Calculated properties

* tetragonal ZrSnSi2O8 in I-4, periodic 1/1 multilayer: GGA-PBEsol (remark: doubtful) hole effective mass (harmonic mean over directions) 1.524 m_0
* trigonal CdHg2ZnS4 in P3m1: r²SCAN hole effective mass (harmonic mean over directions) 0.248 m_0, isotropic shear modulus μ (Hill approximation) 17.64 GPa, VRH-averaged elastic modulus E 48.29 GPa, elastic stiffness c11 81.72 GPa, elastic stiffness c12 49.30 GPa
* tetragonal ScAgOSe in P4/nmm: GGA-PBEsol (remark: doubtful) hole effective mass (harmonic mean over directions) 0.538 m_0
* monoclinic Ca4ZnCdAs4 in Cm: LDA hole effective mass (harmonic mean over directions) 0.249 m_0